Task: estimate the r²SCAN+rVV10 result for C8H6FKO3 [P21/c].
Answer: energy above the ground-state hull 255 meV/atom, cohesive energy of the solid 5.10 eV per atom and theoretical density 1.74 g cm⁻³

Task: estimate the r²SCAN+rVV10 result for amorphous Si68Mg32 oxynitride with 40% N (remark: a learned potential made the glass).
Answer: density (d) 2.801 g cm⁻³, elastic modulus (E) 140.372 GPa, average cation coordination 4.209, mean nearest-neighbour bond distance 1.825 angstrom and energy of formation -2.173 eV per atom

Q: What does DFT (r2SCAN) give for ClEuO3Se [Pnma, #62] (at 300 K)?
A: The cubic anharmonic force as a percentage of the harmonic force at classical thermal displacements is 17, the percentage share of four-phonon interactions in the scattering of heat-conducting phonons is 37 and the coherences' conductivity κ_C as a percentage of total lattice thermal conductivity is 25.

Task: estimate the DFT (r2SCAN) result for amorphous Co86B14 (remark: a learned potential made the glass).
Answer: density (d) 8.555 g cm⁻³, average coordination number Z 12.31, mean nearest-neighbour bond distance 2.433 angstrom and energy of formation 0.068 eV per atom

Task: estimate the DFT (r2SCAN) result for CaCu2In9 [I41/amd, #141].
Answer: imaginary part of the interband dielectric function at 3 eV 9.1 and imaginary part of the interband dielectric function at 5 eV 2.3

Task: estimate the DFT (r2SCAN) result for C16H4Cl4N4 [P-1].
Answer: computed bandgap energy 1.79 eV

Task: estimate the DFT (r2SCAN) result for Ba5La3Ga4O16 [P1].
Answer: number of 4s electrons per gallium atom in filled states 0.5, occupied Ga 4s band centre relative to E_F -4.58 eV, number of 4p electrons per gallium atom in filled states 0.8, occupied Ga 4p band centre relative to E_F -2.49 eV, number of 2p electrons per oxygen atom in filled states 5.0 and occupied O 2p band centre relative to E_F -1.29 eV

Task: estimate the DFT (r2SCAN) result for a statistically disordered mixed crystal of La3Ir0.25Nb0.75O7 [Cmcm, #63].
Answer: site-averaged size of the atomic-sphere spin moment on iridium 0.79 μ_B

Task: estimate the DFT (r2SCAN) result for B3Cu2Rh4 [Amm2, #38].
Answer: worst-axis ρ_0λ 31.9 ×10⁻¹⁶ Ω m²

Task: estimate the DFT (r2SCAN) result for BaZnF4 [Cmc21].
Answer: electric field gradient V_zz at Ba 13.1 ×10²¹ V/m², EFG asymmetry (Ba) 0.26, magnitude of the Ba quadrupole coupling constant 74.8 MHz, maximum barium nuclear quadrupole resonance (NQR) frequency 37.8 MHz, electric field gradient V_zz at Zn 3.59 ×10²¹ V/m² and EFG asymmetry (Zn) 0.53

Task: estimate the r²SCAN + spin-orbit coupling result for AuBrF6 [P21].
Answer: valence-band spin-splitting energy 80 meV and conduction-band spin splitting Δ_c 0.00 meV

Task: estimate the r²SCAN+U result for Fe2Mo3O12 [Pbcn, #60].
Answer: energy above the ground-state hull 0.0 meV/atom and theoretical density 3.49 g cm⁻³

Q: What does r²SCAN+rVV10 give for Cl7Cs3Pu [Cm, #8]?
A: The energy above the ground-state hull is 64 meV/atom, the cohesive energy of the solid is 3.67 eV per atom, the theoretical density is 3.78 g cm⁻³ and the formation enthalpy with spin-orbit coupling is -2.300 eV per atom.

Q: What does evGW0@r²SCAN give for NbO10Ta3 [Cm, #8] (at 4 GPa)?
A: The computed bandgap energy is 3.47 eV.

Q: What does r²SCAN+U give for O24P5W4 [Cc, #9]?
A: The magnetic moment per atom is 0.03 μ_B/atom.

Task: estimate the r²SCAN+rVV10 result for CsNaSe3Zr [Cmcm, #63].
Answer: V/N 32.1 Å³ per atom